First-principles data

Crystal  Symmetry  Method  Result
Mo5Sb4  I4/m, No. 87  r2SCAN  interband ε2 (3 eV) 20; interband ε2 (5 eV) 14
Zn3SnSb3  R-3  r2SCAN+rVV10  interband ε2 (0.5 eV) 65; interband ε2 (0.75 eV) 35; interband ε2 (1 eV) 23; interband ε2 (1.25 eV) 18; interband ε2 (1.5 eV) 23; interband ε2 (2 eV) 32
Ba2SrPd2  Immm, No. 71  r2SCAN  interband ε2 (3 eV) 8.2; interband ε2 (5 eV) 2.6
Sr2ScPd4Ge3  P-4m2, No. 115  r2SCAN  interband ε2 (3 eV) 7.7; interband ε2 (5 eV) 6.0
SrAs2  P21/m  r2SCAN+rVV10  interband ε2 (3 eV) 11; interband ε2 (5 eV) 9.8
Ni7GaGe2  I4/mmm, No. 139  r2SCAN  interband ε2 (0.5 eV) 109; interband ε2 (0.75 eV) 59; interband ε2 (1 eV) 57; interband ε2 (1.25 eV) 42; interband ε2 (1.5 eV) 27; interband ε2 (2 eV) 16
Mg4In5Ga  P-1, No. 2  r2SCAN  interband ε2 (3 eV) 6.2; interband ε2 (5 eV) 1.1
YAuZn3  P21/m  r2SCAN  interband ε2 (3 eV) 11; interband ε2 (5 eV) 6.1
Sr2Pt3AuSn4  P-4m2  r2SCAN  interband ε2 (0.5 eV) 57; interband ε2 (0.75 eV) 47; interband ε2 (1 eV) 32; interband ε2 (1.25 eV) 23; interband ε2 (1.5 eV) 20; interband ε2 (2 eV) 15
Y3Ni2In4  P-6  r2SCAN  interband ε2 (0.5 eV) 24; interband ε2 (0.75 eV) 24; interband ε2 (1 eV) 32; interband ε2 (1.25 eV) 32; interband ε2 (1.5 eV) 27; interband ε2 (2 eV) 24
Zr6CoSn2  P-62m, No. 189  r2SCAN  interband ε2 (0.5 eV) 44; interband ε2 (0.75 eV) 26; interband ε2 (1 eV) 25; interband ε2 (1.25 eV) 27; interband ε2 (1.5 eV) 27; interband ε2 (2 eV) 18
Cu3Au12Zn  P4/mmm, No. 123  r2SCAN  interband ε2 (0.5 eV) 145; interband ε2 (0.75 eV) 34; interband ε2 (1 eV) 14; interband ε2 (1.25 eV) 7.5; interband ε2 (1.5 eV) 4.1; interband ε2 (2 eV) 4.0
Sc2HfZn3  P4/mmm, No. 123  r2SCAN  interband ε2 (0.5 eV) 35; interband ε2 (0.75 eV) 14; interband ε2 (1 eV) 15; interband ε2 (1.25 eV) 20; interband ε2 (1.5 eV) 25; interband ε2 (2 eV) 21
CsCl-type CuBe  -  r2SCAN  interband ε2 (3 eV) 1.1; interband ε2 (5 eV) 12
Pt2Ge3  R-3c, No. 167  r2SCAN  interband ε2 (3 eV) 15; interband ε2 (5 eV) 9.8
LaNi4P3  P4/mmm  r2SCAN  interband ε2 (0.5 eV) 83; interband ε2 (0.75 eV) 51; interband ε2 (1 eV) 30; interband ε2 (1.25 eV) 23; interband ε2 (1.5 eV) 18; interband ε2 (2 eV) 12
Zr2TcPd  Fm-3m, No. 225  r2SCAN  interband ε2 (3 eV) 16; interband ε2 (5 eV) 9.2
Y2NiP  Amm2, No. 38  r2SCAN  interband ε2 (3 eV) 8.5; interband ε2 (5 eV) 8.4
Sc6Rh2Sn  Immm, No. 71  r2SCAN  interband ε2 (0.5 eV) 50; interband ε2 (0.75 eV) 45; interband ε2 (1 eV) 38; interband ε2 (1.25 eV) 31; interband ε2 (1.5 eV) 25; interband ε2 (2 eV) 18
Sc6WTe2  P-62m, No. 189  r2SCAN  interband ε2 (0.5 eV) 36; interband ε2 (0.75 eV) 43; interband ε2 (1 eV) 25; interband ε2 (1.25 eV) 23; interband ε2 (1.5 eV) 21; interband ε2 (2 eV) 24
IrCu3Zn4  Pmma, No. 51  r2SCAN  interband ε2 (0.5 eV) 112; interband ε2 (0.75 eV) 54; interband ε2 (1 eV) 36; interband ε2 (1.25 eV) 27; interband ε2 (1.5 eV) 19; interband ε2 (2 eV) 13
ScPd2Sn2  Pmmn, No. 59  r2SCAN  interband ε2 (0.5 eV) 49; interband ε2 (0.75 eV) 30; interband ε2 (1 eV) 27; interband ε2 (1.25 eV) 23; interband ε2 (1.5 eV) 21; interband ε2 (2 eV) 19
MgZrAu4  Cmmm, No. 65  r2SCAN  interband ε2 (3 eV) 15; interband ε2 (5 eV) 11
theta-Fe3C  -  r2SCAN  interband ε2 (3 eV) 15; interband ε2 (5 eV) 7.5
ZrNi15Si4  P4/mmm  r2SCAN  interband ε2 (0.5 eV) 32; interband ε2 (0.75 eV) 55; interband ε2 (1 eV) 50; interband ε2 (1.25 eV) 56; interband ε2 (1.5 eV) 54; interband ε2 (2 eV) 30
CaIrSiN  P4/nmm, No. 129  r2SCAN  interband ε2 (3 eV) 7.2; interband ε2 (5 eV) 5.7
TaFeRuPt  Pmmm, No. 47  r2SCAN  interband ε2 (3 eV) 26; interband ε2 (5 eV) 9.8
Nb5Cr4Fe  P4/mmm, No. 123  r2SCAN  interband ε2 (3 eV) 26; interband ε2 (5 eV) 17
Sc2W2Si2C  C2/m, No. 12  r2SCAN  interband ε2 (3 eV) 15; interband ε2 (5 eV) 9.2
TiCrGe  P-62m, No. 189  r2SCAN  interband ε2 (0.5 eV) 29; interband ε2 (0.75 eV) 26; interband ε2 (1 eV) 21; interband ε2 (1.25 eV) 23; interband ε2 (1.5 eV) 20; interband ε2 (2 eV) 27
Sc4ZrIn  Pmmm, No. 47  r2SCAN  interband ε2 (0.5 eV) 54; interband ε2 (0.75 eV) 44; interband ε2 (1 eV) 37; interband ε2 (1.25 eV) 32; interband ε2 (1.5 eV) 25; interband ε2 (2 eV) 18
Ca3Zn2Ga4  C2/m, No. 12  r2SCAN  interband ε2 (3 eV) 11; interband ε2 (5 eV) 5.4